Computed values

Q: What does HSE06 give for trigonal Zn2ZrN2 [P-3m1, no. 164]?
A: The lowest optical phonon frequency at Γ (imaginary shown as negative) is 47.09 1/cm.

Q: What does HSE06 give for orthorhombic NiPdAg4 [Pmmm, no. 47] (cell parameters taken from PtPdAg4)?
A: The lowest optical phonon frequency at Γ (imaginary shown as negative) is 41.19 1/cm.

Task: estimate the r2SCAN+D3(BJ) result for HfTi2Se6 [R-3].
Answer: lowest optical phonon frequency at Γ (imaginary shown as negative) 68.46 1/cm

Task: estimate the SOGGA result for MgHfAu2 [Fm-3m].
Answer: lowest optical phonon frequency at Γ (imaginary shown as negative) 72.65 1/cm